DFT results

crystal & space group & system & experimental value & method & remark & result \\
\hline
AgCu2NbSe4 & P-42m & at 300 K & - & r2SCAN+rVV10 & - & frequency at 50% cumulative lattice thermal conductivity for 100 nm grains 34 1/cm; frequency at 90% cumulative lattice thermal conductivity for 100 nm grains 69 1/cm \\
amorphous ZrO2–largely disordered Ni3Ba interface, with 4.5 interfacial O atoms per nm² & - & - & - & DFT-r2SCAN & a learned potential made the glass; this method failed its lab check & effective work function of the metal on the dielectric 3.871 eV \\
GeNiSc2 & P21/m & - & - & DFT-r2SCAN & - & volume-normalized absorption cross section of a small nanosphere in water (400–700 nm) 18 μm²/μm³; volume-normalized absorption cross section of a small nanosphere in water (700–1350 nm) 4.8 μm²/μm³ \\
BiFO3S & P21/m & hole-type charge carriers & - & HSE06 + spin-orbit coupling & - & thermoelectric power (TEP) at 300 K with doping of 1e+18 per cubic centimetre 652 μV K⁻¹; thermoelectric power (TEP) at 300 K with doping of 1e+19 per cubic centimetre 454 μV K⁻¹; thermoelectric power (TEP) at 300 K with doping of 1e+20 per cubic centimetre 260 μV K⁻¹; thermoelectric power (TEP) at 300 K with doping of 1e+21 per cubic centimetre 90 μV K⁻¹ \\
Mg/GaAs(110) Schottky junction & - & - & Mg on GaAs: Schottky barrier for electrons = 0.68 eV ((110) face, 300 K, n-type, chemically etched surface, I-V), Schottky barrier for holes = 0.55 eV (single crystal, (100) face, p-type, I-V) & r2SCAN with HSE06 band edges & this method failed a lab check: a barrier's change between two contacts on one III–V crystal; this method failed a lab check: a barrier's change between two nitrides or other such compounds on Si or Ge & electron Schottky barrier 0.532 eV; hole Schottky barrier 0.694 eV \\
La2Ni3PtSn4 & P-4m2 & - & - & DFT-r2SCAN & - & D(EF) with spin-orbit interaction 0.61 per eV per atom \\
γ-trizinc diphosphate & - & conduction-band electrons & - & HSE06 + spin-orbit coupling & - & (S²σ/τ)_max at T = 300 K 2.8 ×10¹⁰ W/(m K² s); (S²σ/τ)_max at T = 600 K 7.7 ×10¹⁰ W/(m K² s); (S²σ/τ)_max at T = 900 K 14 ×10¹⁰ W/(m K² s) \\
AsPb2Pd3 & Cmc21 & - & - & DFT-r2SCAN & - & magnetization M 0.0 μB per atom \\
InSe monolayer supported on Ag(110) & - & - & - & r2SCAN+rVV10 with HSE06 band edges & this method failed a lab check: a barrier's change between two contacts, against spectra & electron Schottky barrier 0.104 eV; hole Schottky barrier 2.308 eV \\
Ti11O18 & P1 & - & - & r2SCAN+U & - & Ti–O nearest-neighbor distance 1.80 Å \\
amorphous In32.1Hf6.6O61.3 & - & - & - & r2SCAN with HSE06's shift & a learned potential made the glass & refractive index at a wavelength of 633 nm 2.093 \\
AuBaZn3 & I4mm & - & - & DFT-r2SCAN & - & absorptive part of the interband relative permittivity at 0.5 eV 67; absorptive part of the interband relative permittivity at 0.75 eV 53; absorptive part of the interband relative permittivity at 1 eV 47; absorptive part of the interband relative permittivity at 1.25 eV 32; absorptive part of the interband relative permittivity at 1.5 eV 24; absorptive part of the interband relative permittivity at 2 eV 19 \\